Calculated properties

Ca₃Gd₄O₉ (No. 146); r²SCAN; calculated band gap of the nonpolar reference structure 3.85 eV
YZr₅O₁₂ (No. 1); r²SCAN; calculated band gap of the nonpolar reference structure 0.36 eV
hexagonal LiZnSb (No. 186); r²SCAN; calculated band gap of the nonpolar reference structure 0.90 eV